[r2SCAN meta-GGA] CrFe2GaC [P4/mmm]: states at the Fermi level per eV per atom of its element (Cr 3d) = 1.03, states at the Fermi level per eV per atom of its element (Fe 3d) = 0.80, states at the Fermi level per eV per atom of its element (Ga 4s) = 0.012, states at the Fermi level per eV per atom of its element (Ga 4p) = 0.091, states at the Fermi level per eV per atom of its element (C 2p) = 0.055
[r2SCAN meta-GGA] AlCu3Y2 [P63/mmc]: interband ε2 (0.5 eV) = 41, interband ε2 (0.75 eV) = 40, interband ε2 (1 eV) = 48, interband ε2 (1.25 eV) = 37, interband ε2 (1.5 eV) = 25, interband ε2 (2 eV) = 19
[r2SCAN meta-GGA] Ca2Pd6Sb [C2/m]: density of states within about 0.4 eV of the Fermi level = 0.449 states/eV per atom
[HSE06 hybrid DFT] Ba4F17Y3 [P1]: calculated least direct gap = 8.97 eV, calculated band gap with spin-orbit coupling = 8.96 eV
[r2SCAN meta-GGA] MgPt4Cu3 [Pmma]: electrons per atom (filled shells, Pt 5d) = 9.2, band centre from the Fermi level (filled shells, Pt 5d) = -3.04 eV, electrons per atom (filled shells, Cu 3d) = 9.7, band centre from the Fermi level (filled shells, Cu 3d) = -2.35 eV
[r2SCAN meta-GGA] AgPt4Zn5 [P4/mmm]: states at the Fermi level per eV per atom of its element (Pt 5d) = 0.17, states at the Fermi level per eV per atom of its element (Ag 4d) = 0.040, states at the Fermi level per eV per atom of its element (Zn 3d) = 0.007
[r2SCAN meta-GGA] Ba2AgAu3Ga4 [P-4m2]: plasma frequency = 4.21 eV, rms Fermi velocity = 5.26 ×10⁵ m/s, resistivity times mean free path = 16.0 ×10⁻¹⁶ Ω m², lowest plasma frequency = 3.50 eV, highest plasma frequency = 4.52 eV, resistivity times mean free path along best axis = 12.9 ×10⁻¹⁶ Ω m²
[r2SCAN meta-GGA] KIrS2 [R-3m], (10-14) surface: surface ionization energy = 3.77 eV
[r2SCANh] Al4BaSe7 [Pc]: formation energy = -1.34 eV/atom
[r2SCAN+rVV10] C4SSr5 [Cm]: plasma frequency = 2.00 eV, rms Fermi velocity = 3.93 ×10⁵ m/s, resistivity times mean free path = 50.5 ×10⁻¹⁶ Ω m², lowest plasma frequency = 0.45 eV, highest plasma frequency = 2.52 eV, resistivity times mean free path along best axis = 33.6 ×10⁻¹⁶ Ω m²
[r2SCAN meta-GGA] CoSbSe [Pmn21]: interband onset = 0.70 eV, sunlight absorbed by an opaque piece = 52 %, daylight through a 10 nm film = 20 %, width of hyperbolic range = 0.00 eV, mean interband ε2 from 800 to 2500 nm = 5.7
[r2SCAN+rVV10] Au3PdSb4Sr2 [P-4m2]: interband ε2 (3 eV) = 13, interband ε2 (5 eV) = 7.1
[r2SCAN+rVV10] trigonal Ag2F(01-11)/cubic HoTe(100): work of separation = 2.29 J/m², shortest distance across = 2.00 Å, contact potential = 1.35 eV
[r2SCAN meta-GGA] Ba2CsN15 [Pnma]: energy above hull = 43 meV/atom, cohesive energy = 4.49 eV/atom, density = 3.25 g/cm³
[r2SCAN+rVV10 shifted to the HSE06 gap] BaF10Te2 [C2/c]: refractive index at long wavelengths = 1.64, electronic permittivity = 2.69, refractive index at 589 nm = 1.66, birefringence at long wavelengths = 0.080, birefringence at 589 nm = 0.086, Abbe number = 49
[r2SCAN+rVV10] Cl6K5Tl [C2/m]: electron density of states mass = 1.0 m_e, effective density of conduction states at 300 K = 2.6e+19 per cm³, distance to the next conduction band = 0.48 eV, hole mass = 7.2 m_e, hole density of states mass = 8.1 m_e, effective density of valence states at 300 K = 5.7e+20 per cm³